Simulation summary

Formula; Symmetry; System; Theory; Result
CsSrAs; Pnma; -; r2SCAN+rVV10 shifted to the HSE06 gap; "long-wavelength index of refraction 2.49; clamped-ion dielectric permittivity ε(∞) 6.18; real refractive index (589 nm) 2.84; zero-frequency electronic birefringence Δn(0) 0.034; double refraction for 589 nm light 0.041; E_onset (direct absorption, α = 1/μm) 2.39 eV"
CuRhSnS4; Imma; (0 1 1) face, outermost layer a half layer of Sn, subsurface Cu, from the bulk band edges; r²SCAN; surface electron affinity (EA) 4.34 eV